{"compound": "monoclinic Ga₂Sn₂O₅", "space_group": "C2", "method": "r2SCAN+rVV10", "theoretical least direct gap [eV]": 2.31}
{"compound": "orthorhombic Mn₂ScO₅", "space_group": "Pbam", "method": "HSE", "sizes of the largest moments within atomic spheres (Mn) [μB]": 3.28}
{"compound": "monoclinic BaEu(CN₂)Br₂", "space_group": "Cm", "method": "r2SCAN shifted to the HSE06 gap", "refractive index at 589 nm (along b)": 1.79, "refractive index at 589 nm (at 21° from c)": 1.79, "refractive index at 589 nm (at 14° from a)": 2.00}
{"compound": "monoclinic Bi₂FeTiO₆", "space_group": "Pm", "method": "r2SCAN+U", "sizes of spin moments (with spin-orbit coupling, Fe) [μB]": 3.27}
{"compound": "hexagonal AgCuAl₂O₄", "space_group": "P-6m2", "method": "r2SCAN + SOC", "remark": "The undoped crystal's own electrons and holes change the coefficient by 10 μV/K or more up to 10¹⁸ per cm³ at 900 K, and the second set's often at heavier doping and lower temperature too. Those values hang on the gap, and on giving electrons and holes the same relaxation time. r2SCAN usually makes a gap too narrow. HSE06 gives these bands a gap of 2.34 eV", "undoped Seebeck coefficient (a, 900 K) [μV/K]": 130, "undoped Seebeck coefficient (c, 900 K) [μV/K]": -751}
{"compound": "Ti2Ni2GaSb", "space_group": "I-42d", "system": "Sb vacancy", "method": "r2SCAN with HSE06 band edges", "remark": "further charges may be stable", "zero phonon line (hole capture at charge 0) [eV]": 0.49, "relaxation energy (hole capture at charge 0) [eV]": 0.06, "emission peak if radiative (hole capture at charge 0) [eV]": 0.43, "emission width at 300 K (hole capture at charge 0) [eV]": 0.13}
{"compound": "tetragonal Cu₂BeSiSe₄", "space_group": "I-42m", "system": "T = 600 K", "method": "r²SCAN", "lattice thermal conductivity [W/(m K)]": 3.6, "isotopically pure lattice thermal conductivity [W/(m K)]": 3.6, "lattice thermal conductivity in 100 nm grains [W/(m K)]": 2.3, "lattice thermal diffusivity [mm²/s]": 1.8, "isochoric heat capacity [MJ/(m³ K)]": 2.04, "heat capacity weighted anharmonic linewidth percent of frequency": 3.7}
{"compound": "rhombohedral thallium bismuth ditelluride (TlBiTe₂)", "space_group": "R-3m", "system": "Tl_Bi defect", "method": "r2SCAN+rVV10 with HSE06 band edges", "remark": "further charges may be stable", "unpaired electrons (charge 0)": 0.00, "unpaired electrons (charge -1)": 1, "unpaired electrons (charge -2)": 0.00}
{"compound": "Mg3P2O8", "space_group": "Cmce", "system": "-1% biaxial strain in the (001) plane", "method": "GGA-PBEsol", "energy relative to the unstrained cell [meV/atom]": 1.788, "mean in-plane stress, positive in tension [GPa]": -2.579}
{"compound": "Heusler Ni₂MnSn", "method": "r²SCAN", "unscreened plasma energy of free electrons [eV]": 6.24, "lowest plasmon [eV]": 14.55, "sunlight absorbed by an opaque piece [%]": 44, "daylight through a 10 nm film [%]": 38, "mean interband ε2 from 800 to 2500 nm": 11}
{"compound": "TmOI", "space_group": "P4/nmm", "system": "Te on I's site, in the growth that favours it most", "method": "r2SCAN+rVV10 with HSE06 band edges", "formation energy with Fermi level at valence band top (charge +3) [eV]": 0.13, "formation energy with Fermi level at valence band top (charge +2) [eV]": 0.11, "formation energy with Fermi level at valence band top (charge +1) [eV]": 0.35, "formation energy with Fermi level at valence band top (charge 0) [eV]": 1.29, "formation energy with Fermi level at valence band top (charge -1) [eV]": 2.64}
{"compound": "monoclinic BaYAgSe₃", "space_group": "P2₁/m", "method": "r2SCAN+rVV10", "formation energy [eV per atom]": -1.81}
{"compound": "cubic In₇Sn", "space_group": "Fm-3m", "method": "r²SCAN", "unscreened plasma energy of free electrons [eV]": 8.98, "plasmonic quality −ε1/ε2 at 633 nm": 2.4, "sunlight absorbed by an opaque piece [%]": 10, "daylight through a 10 nm film [%]": 13, "mean interband ε2 from 800 to 2500 nm": 47}
{"compound": "monoclinic LuMoO₄(110) surface", "space_group": "C2/c", "system": "outermost layer LuO, subsurface O, from the bulk band edges", "method": "r2SCAN+U", "surface ionization energy [eV]": 3.93}
{"compound": "orthorhombic Sc₂AlB₂", "space_group": "Cmmm", "method": "r²SCAN", "states at the Fermi level [per eV per atom]": 0.26}
{"compound": "rhombohedral ordered Ga₀.₇₅Al₀.₂₅P₀.₂₅As₀.₇₅", "space_group": "R3m", "system": "P = 4 GPa", "method": "MACE-MPA-0 (machine-learned potential)", "lowest optical phonon at the zone centre (negative if imaginary) [cm⁻¹]": 50.53}
{"compound": "monoclinic KNaNpO₃", "space_group": "P2₁/m", "method": "r2SCAN shifted to the HSE06 gap", "refractive index at long wavelengths": 1.84, "electronic permittivity": 3.40, "refractive index at 589 nm": 1.90, "birefringence at long wavelengths": 0.159, "birefringence at 589 nm": 0.215, "Abbe number": 14}
{"compound": "Rb2NaLuBr6", "space_group": "Fm-3m", "method": "r2SCAN+rVV10 shifted to the HSE06 gap", "onset of direct absorption at 10 per μm [eV]": 5.87, "direct absorption at 589 nm [per μm]": 0.00, "efficiency of an ideal solar cell 0.5 μm thick by direct absorption [%]": 0.0}
{"compound": "C6H6AgNO4", "space_group": "P21/c", "method": "HSE", "theoretical least direct gap [eV]": 3.17, "theoretical band gap with spin-orbit coupling [eV]": 3.13}
{"compound": "orthorhombic Ca₂MgSb₂", "space_group": "Cmc2₁", "method": "HSE06 + SOC", "undoped conductivity over relaxation time (600 K) [×10¹⁸ per Ω m s]": 0.00080, "undoped conductivity over relaxation time (900 K) [×10¹⁸ per Ω m s]": 0.023}
{"compound": "rhombohedral ZnMnF₆", "space_group": "R-3", "method": "r2SCAN + SOC", "orbital moments (spins along c, Mn) [μB]": -0.019, "orbital moments (spins along a, Mn) [μB]": -0.019}
{"compound": "orthorhombic Eu₂NiPdGa₄", "space_group": "Amm2", "method": "r²SCAN", "plasma frequency [eV]": 3.62, "rms Fermi velocity [×10⁵ m/s]": 3.92, "resistivity times mean free path [×10⁻¹⁶ Ω m²]": 16.3, "lowest plasma frequency [eV]": 3.26, "highest plasma frequency [eV]": 4.16, "resistivity times mean free path along best axis [×10⁻¹⁶ Ω m²]": 12.3}
{"compound": "cubic NbVW₂", "space_group": "F-43m", "method": "HSEsol", "density of states within about 0.2 eV of the Fermi level [states/eV per atom]": 0.691, "mean Fermi velocity [10⁵ m/s]": 6.747, "shear modulus (Hill average) [GPa]": 48.35, "Young's modulus (Hill average) [GPa]": 136.9, "elastic constant C11 [GPa]": 415.9, "elastic constant C12 [GPa]": 200.2}
{"compound": "Ti5Si3C", "space_group": "P63/mcm", "method": "r²SCAN", "states at the Fermi level [per eV per atom]": 0.57}